First-principles data

Q: What does DFT (r2SCAN) give for La2 Ni4 Si3 Zn1 in P-4m2?
A: The mean Bader basin volume (La) is 20.0 Å³, the mean Bader basin volume (Ni) is 14.9 Å³, the mean Bader basin volume (Zn) is 13.7 Å³ and the mean Bader basin volume (Si) is 16.6 Å³.

Task: estimate the DFT (r2SCAN) result for amorphous W74Ni26 (remark: a learned potential made the glass; this method failed its lab check).
Answer: total thermal conductivity (100 K) 2.24 W/(m K), total thermal conductivity (150 K) 3.17 W/(m K), total thermal conductivity (200 K) 4.06 W/(m K), total thermal conductivity (250 K) 4.95 W/(m K), total thermal conductivity (400 K) 7.61 W/(m K) and total thermal conductivity (500 K) 9.41 W/(m K)

Q: What does DFT (r2SCAN) give for Pb3 Se1 Sn1 Te3 in P4/mmm?
A: The formation energy is -0.47 eV/atom.

Q: What does DFT (r2SCAN) give for Pt1 Rh6 W1 in C2/m?
A: The nearest neighbours (Rh–Rh) is 2.65 Å, the nearest neighbours (W–Rh) is 2.67 Å and the nearest neighbours (Rh–Pt) is 2.72 Å.

Q: What does DFT (r2SCAN) give for As4 La2 Rh3 Ru1 in P-4m2?
A: The volume is 18.5 Å³/atom.

Experimentally, Ca1 F6 Si1 (tetragonal) has a formation enthalpy of -2824 kJ/mol (298.15 K).
Task: estimate the DFT (r2SCAN) result for Ca1 F6 Si1 in Fm-3m.
Answer: formation energy -3.77 eV/atom

Q: What does PET-MAD-S 1.6 (machine-learned potential) give for Sr2PdPtSn6 in Amm2?
A: The transverse speed of sound in a polycrystal is 1.525 km/s and the elastic Debye temperature is 172.0 K.

Q: What does DFT-PBEsol give for CsWSO6 in P312?
A: The formation energy is -1.60 eV/atom.